{"formula": "BaPd5", "sg": "P6/mmm", "xc": "r2SCAN meta-GGA", "ħω_p [eV]": 4.2, "rms electron speed at EF [×10⁶ m/s]": 0.38, "spin-summed density of states at the Fermi energy [per eV per atom]": 0.90, "electron-phonon interaction constant λel-ph": 0.38, "transport e-ph coupling strength (λtr)": 0.42, "phonon energy at which the cumulative transport electron-phonon coupling reaches half its total [meV]": 9.6}